Simulation summary

## rhombohedral Pd$_{20}$Te$_{7}$(01$\bar{1}$2)/wurtzite-stannite Cu$_{2}$MgSiS$_{4}$(010)
r2SCAN+rVV10 with HSE06 band edges results
remark: this method failed a lab check: a barrier's change between two metals on one substrate
Φ$_{Bn}$: 1.83 eV
Φ$_{Bp}$: 1.27 eV

## hexagonal Ho(0001)/hexagonal AlN(0001)A
r2SCAN+rVV10 with HSE06 band edges results
remark: this method failed a lab check: a barrier's change between two metals on one substrate; 4f levels left out
Φ$_{Bn}$: 2.90 eV
Φ$_{Bp}$: 2.74 eV

## monoclinic NbAs$_{2}$(20$\bar{1}$)/monoclinic B$_{4}$C(010)
r2SCAN+rVV10 with HSE06 band edges results
remark: this method failed a lab check: a barrier's change between two metals on one substrate
Φ$_{Bn}$: 2.10 eV
Φ$_{Bp}$: 1.68 eV

## InBi on Cd2SeTe(001)
r2SCAN with HSE06 band edges results
remark: this method failed its lab check
Φ$_{Bn}$: -0.10 eV
Φ$_{Bp}$: 1.20 eV